r²SCAN+rVV10 predicts that glassy Ta25.1La4.8O70.1 (remark: a learned potential made the glass) has a density of 7.38 g/cm³.
DFT (r2SCAN) gives Sc2HfSi [P4_2/n, no. 86] a density of 5.95 g/cm³, an energy above competing phases of 57 meV/atom, a cohesive energy of 5.28 eV/atom and a states at Fermi level of 0.85 per eV per atom.
DFT (r2SCAN) predicts that Rb2MoF4Br2 [I4/mmm, no. 139] has a density of 3.893 g/cm³, a mean distance to the nearest neighbour of 2.394 Å, a lattice constant a of 6.909 Å and a mean distance from the F site to its first shell of neighbours of 1.935 Å.
DFT (r2SCAN) gives ZnHfO3 [R-3c] a density of 8.22 g/cm³, an energy above competing phases of 81 meV/atom and a cohesive energy of 6.14 eV/atom.
DFT (PBEsol) gives LaNi [P6_3/mmc, no. 194] a density of 7.420 g/cm³, a mean distance to the nearest neighbour of 2.686 Å, a lattice constant a of 4.547 Å, a lattice constant c of 4.940 Å and a mean distance from Ni to its 2 nearest neighbours of 2.470 Å.
DFT (r2SCAN) gives PrCo2In [Pmma, no. 51] a density of 7.88 g/cm³, an energy above competing phases of 89 meV/atom and a states at Fermi level of 0.51 per eV per atom.
DFT (r2SCAN) gives non-crystalline nickel-cobalt-iron-boron (38 at.% Ni, 30 at.% Co, 20 at.% Fe and 12 at.% B) (remark: a learned potential made the glass; some cells are partly ordered) a density of 8.35 g/cm³.
DFT (r2SCAN) gives Zr2Ni12P7 [P-6, no. 174] a density of 7.42 g/cm³, an energy above competing phases of 1 meV/atom, a cohesive energy of 5.11 eV/atom and a states at Fermi level of 0.35 per eV per atom.
DFT (r2SCAN) gives Fe6GaAl [Cmmm, no. 65] a density of 7.42 g/cm³, an energy above competing phases of 7 meV/atom, a cohesive energy of 4.45 eV/atom and a states at Fermi level of 0.40 per eV per atom.
DFT (r2SCAN) gives Rh2MnSi [Fm-3m, no. 225] a density of 9.12 g/cm³.
DFT (r2SCAN) predicts that Sr4SSe3 [Cmmm] has a density of 4.281 g/cm³, a mean distance to the nearest neighbour of 3.091 Å, a lattice constant a of 8.793 Å, a lattice constant b of 12.43 Å, a lattice constant c of 4.395 Å and a mean distance from the Sr site to its 6 nearest neighbours of 3.109 Å.
r²SCAN+U gives mullite-type Bi2Fe2Al2O9 a density of 6.34 g/cm³ and an energy above competing phases of 17 meV/atom.
r²SCAN+rVV10 predicts that glassy Zr12.4Al8.9Nb7.9Y5.2O65.6 (remark: a learned potential made the glass) has a density of 4.85 g/cm³.
r²SCAN+rVV10 predicts that ZnAlPO [P1, no. 1] has a density of 3.80 g/cm³, an energy above competing phases of 110 meV/atom and a cohesive energy of 4.48 eV/atom.
DFT (r2SCAN) gives Cu4HfSe4 [I-42m, no. 121] a density of 6.68 g/cm³, an energy above competing phases of 48 meV/atom and a cohesive energy of 4.14 eV/atom.
a learned potential gives amorphous Si55Al45 oxynitride with 10% N a density of 2.567 g/cm³, a number density of 76.597 atoms/nm³ and a mean coordination of the cations of 4.130.
r²SCAN+rVV10 predicts that MgCd4Se5 [I-4] has a density of 5.17 g/cm³, an energy above competing phases of 6 meV/atom and a cohesive energy of 2.93 eV/atom.
DFT (r2SCAN) gives zinc silicate phase II a density of 4.67 g/cm³, an energy above competing phases of 16 meV/atom and a cohesive energy of 4.96 eV/atom. Measurements on Zn2SiO4 (willemite, R-3) find a density of 4 g/cm³ (specific gravity of mineral).
DFT (r2SCAN) gives B19 WIr [Pmma, no. 51] a density of 20.99 g/cm³, an energy above competing phases of -26 meV/atom, a cohesive energy of 7.85 eV/atom and a states at Fermi level of 0.59 per eV per atom.
DFT (r2SCAN) gives HfSnTe3 [R-3, no. 148] a density of 6.65 g/cm³ and a cohesive energy of 3.88 eV/atom.
DFT (r2SCAN) gives Rb2PdCd2Cl8 [C2/m] a density of 3.732 g/cm³, a mean distance to the nearest neighbour of 2.525 Å, a lattice constant a of 11.85 Å, a lattice constant b of 6.699 Å, a lattice constant c of 9.252 Å and a β of the conventional cell of 107.7 °.
r²SCAN+rVV10 gives glassy Hf22Nb5.5Si4.9O67.6 (remark: a learned potential made the glass) a density of 7.35 g/cm³.
DFT (r2SCAN) predicts that Y5N4 [P21] has a density of 5.56 g/cm³, an energy above competing phases of 15 meV/atom, a cohesive energy of 6.14 eV/atom and a states at Fermi level of 0.23 per eV per atom.
DFT (r2SCAN) gives NaAg3O2 [Ibam, no. 72] a density of 6.62 g/cm³, an energy above competing phases of -25 meV/atom and a cohesive energy of 3.13 eV/atom.
DFT (r2SCAN) gives calcium carbonate (CaCO3) [P2_1, no. 4] a density of 2.86 g/cm³ and a cohesive energy of 6.05 eV/atom. In the lab, CaCO3 (R-3c) shows a cohesive energy of 2849.3 kJ/mol (298.15 K, enthalpy of atomisation at 298 K). In the lab, CaCO3 (calcite, R-3c) shows a density of 2.71 g/cm³ (at STP).
DFT (r2SCAN) gives Sr2Ni3Si2 [Pmma] a density of 5.09 g/cm³, an energy above competing phases of 63 meV/atom, a cohesive energy of 4.30 eV/atom and a states at Fermi level of 0.62 per eV per atom.
DFT (r2SCAN) predicts that VCoCd2 [P4/mmm, no. 123] has a density of 8.256 g/cm³, a mean distance to the nearest neighbour of 2.815 Å, a lattice constant a of 3.981 Å, a lattice constant c of 4.249 Å and a mean distance from the Co site to its 12 nearest neighbours of 2.879 Å.
DFT (r2SCAN) gives Zr5Al3 [I4/mcm, no. 140] a density of 5.38 g/cm³, an energy above competing phases of 23 meV/atom, a cohesive energy of 5.33 eV/atom and a states at Fermi level of 0.64 per eV per atom. Experiment gives Zr5Al3 (phase not stated) a density of 5.392 g/cm³ (X-ray density).
DFT (r2SCAN) predicts that Pb2GaNbO6 [P4/mmm, no. 123] has a density of 8.854 g/cm³, a mean distance to the nearest neighbour of 2.115 Å, a lattice constant a of 3.982 Å, a lattice constant c of 7.962 Å and a mean distance from the Ga site to its 6 nearest neighbours of 1.996 Å.
hybrid DFT (HSE06) predicts that Ag4Zn4AlGa3Te12 [P1, no. 1] has a density of 5.619 g/cm³, a mean distance to the nearest neighbour of 2.648 Å, a lattice constant a of 7.683 Å, a lattice constant b of 9.808 Å, a lattice constant c of 9.811 Å and a mean distance from Ga to its 4 nearest neighbours of 2.654 Å.
r²SCAN+U predicts that Pu2Cl3F2 [C2/m, no. 12] has a density of 6.36 g/cm³.
r²SCAN+U predicts that Sr2FeRuO6 [Fm-3m, no. 225] has a density of 5.87 g/cm³.